Compound  Space group  Case  Theory  Remark  Result
scandium bismuth sulfide (ScBi<sub>3</sub>S<sub>6</sub>)  P2<sub>1</sub>/m  neutral V<sub>Bi</sub> (site 1 of 3), relative to the pure elements, supercell of 40 atoms  rev-vdW-DF2  doubtful: it includes the strain energy of another functional's geometry  energy of formation 2.49 eV
nickel platinum oxide (Ni<sub>6</sub>PtO<sub>8</sub>)  Fm-3m  (311) slab  r2SCAN+U  may be polar  surface energy per unit area 1.85 J/m^2
Cd4Te3Se  R3m  -  r2SCAN+rVV10  -  specific heat at constant volume at 298 K 0.213 kJ/(kg K)
Bi<sub>2</sub>LuO<sub>4</sub>Br  P4/mmm  -  DFT (r2SCAN)  -  percentage lattice strain Δa/a at 1% volume dilatation 0.17; percent expansion of the c axis for 1% volume expansion 0.66
intermetallic WNi<sub>9</sub>Ga<sub>2</sub>  P4/mmm  -  DFT (r2SCAN)  -  volume-specific absorption cross-section σ<sub>abs</sub>/V of a small sphere in H₂O (400–700 nm) 12 μm²/μm³; volume-specific absorption cross-section σ<sub>abs</sub>/V of a small sphere in H₂O (700–1350 nm) 2.5 μm²/μm³
barium lanthanum oxide (BaLa<sub>2</sub>O<sub>4</sub>)  Cmcm  300 K  DFT (r2SCAN)  -  cubic force at classical thermal amplitudes (% of harmonic) 16; percent of heat-carrying phonon scattering due to four-phonon processes 16; 100 × κ<sub>C</sub>/(κ<sub>P</sub> + κ<sub>C</sub>) 11
CrSeI  Pmmn  -  r2SCAN+rVV10  -  degree of elongation of the equilibrium particle shape 1.68; flatness of the crystal's equilibrium form 3.37; percentage area of the main crystallographic form in the equilibrium habit 60 %; surface energy weighted by Wulff facet area fractions 0.27 J/m^2; energy of formation for a particle 5 nanometres in size -0.660 eV per atom; ECS sphericity 0.663
YAgAl  C2/m  -  hybrid DFT (HSE06)  -  computed band-gap energy 0.00 eV
CoTe<sub>6</sub>O<sub>13</sub>  P-1  -  r2SCAN+U  -  elastic constant C<sub>11</sub> 87.2 GPa; elastic constant C<sub>12</sub> 28.6 GPa; elastic constant C<sub>13</sub> 28.4 GPa; elastic constant C<sub>22</sub> 93.6 GPa; elastic constant C<sub>23</sub> 22.7 GPa; elastic constant C<sub>33</sub> 92.9 GPa
Ga3AlP4  I-42m  -  r2SCAN + SOC  -  intrinsic S at 900 K -70 μV/K
indium tin selenide (InSnSe<sub>3</sub>)  P-1  -  r2SCAN+rVV10  -  bulk elastic modulus 28 GPa
ordered Cd<sub>0.75</sub>Zn<sub>0.25</sub>O  P-43m  holes in the valence band  r2SCAN + SOC  The undoped crystal's own electrons and holes change the coefficient by 10 μV/K or more up to 10¹⁹ per cm³ at 300 K, up to 10²⁰ at 600 K and up to 10²⁰ at 900 K, and the second set's often at heavier doping and lower temperature too. Those values, of which some even have their sign reversed, hang on the gap, and on giving electrons and holes the same relaxation time. r2SCAN usually makes a gap too narrow. HSE06 gives these bands a gap of 1.21 eV  peak thermoelectric power factor per relaxation time at 300 K 20 ×10¹⁰ W/(m K² s); peak thermoelectric power factor per relaxation time at 600 K 52 ×10¹⁰ W/(m K² s); peak thermoelectric power factor per relaxation time at 900 K 75 ×10¹⁰ W/(m K² s)
InSbGeTe<sub>4</sub>  R3m  (0001) biaxial strain, ε<sub>∥</sub> = +2%, ε<sub>⊥</sub> = 0  HSEsol+SOC  -  computed band-gap energy 0.45 eV
intermetallic NiCu<sub>2</sub>Zn<sub>2</sub>  Cmmm  -  DFT (r2SCAN)  -  imaginary part of the interband dielectric function at 3 eV 11; imaginary part of the interband dielectric function at 5 eV 6.6
Na2ScPuS4  P2/m  -  hybrid DFT (HSE06)  -  computed band-gap energy 2.19 eV
Mg2SnSiN4  I-42m  -  DFT (r2SCAN)  -  shear elastic modulus 86.8 GPa; Young's modulus E 221 GPa; Poisson's ratio σ 0.28; calculated density 4.33 g cm⁻³; bulk modulus (K) 164 GPa; Ranganathan–Ostoja-Starzewski anisotropy index 1.4